{"formula": "BiRu2O7", "sg": "I212121", "xc": "r2SCAN+DMFT at 600 K, paramagnetic", "largest instantaneous local moment along one axis by DMFT [μB]": 1.85, "paramagnet's gap by DMFT [eV]": 0.0}